monoclinic Yb(CH3ON)2(HCO2)3 (space group C2); r2SCAN; avg. Bader charge (N) -1.33 e; avg. Bader charge (H) 0.26 e; avg. Bader charge (Yb) 2.30 e; avg. Bader charge (C) 1.66 e; avg. Bader charge (O) -1.29 e
orthorhombic Dy2SnS5 (space group Pbam); r2SCAN (remark: 4f levels left out); calculated bandgap 0.51 eV
LaY3(BO3)4 (space group R32); r2SCAN; mass density 4.19 g/cm3
La2MgPd4Zn3 (space group P-4m2); r2SCAN; reflectance trough wavelength 400 nm; minimum reflectance of the dip 42 %
tetragonal FrGdS4 (space group P4/nbm); r²SCAN+rVV10; Vzz at the S nucleus 25.7 ×10²¹ V/m²; asymmetry parameter of the electric field gradient at S 0.05; magnitude of CQ(S) 43.1 MHz; highest-frequency S NQR line 21.5 MHz
orthorhombic YRuAl4 (space group Pmma); r2SCAN; interband part of Im ε(ω) at a photon energy of 3 eV 15; interband part of Im ε(ω) at a photon energy of 5 eV 9.7
Hf4Ta2C3As3 (space group C2/c); r2SCAN; atomic volume 15.2 A^3/atom
rhombohedral K2SrBe2F8 (space group R-3m); r2SCAN; Be–F nearest-neighbor distance 1.54 Å; Sr–F nearest-neighbor distance 2.52 Å; K–F nearest-neighbor distance 2.56 Å
monoclinic BaLaAgO3 (space group P2_1/m), holes; r²SCAN+SOC; S (300 K, doping 1e+18 cm⁻³) 753 μV/K; S (300 K, doping 1e+19 cm⁻³) 555 μV/K; S (300 K, doping 1e+20 cm⁻³) 357 μV/K; S (300 K, doping 1e+21 cm⁻³) 165 μV/K
monoclinic Mn2Fe2Ru (space group C2/m); r2SCAN; ΔHf 0.00 eV atom⁻¹
GdTe2 (space group P4/nmm), (100) surface, ending in half a plane of GdTe2 over GdTe2; r²SCAN+rVV10; surface relaxation Δz of the outer Gd atoms (relative to the slab center, outward positive) -0.53 Å
rhombohedral Mg3Hf2(11-20) (space group R-3m), slab thickness = 11.1 Å; LDA; D(E) averaged from about 0.2 eV below to about 0.2 eV above EF 0.710 states/eV per atom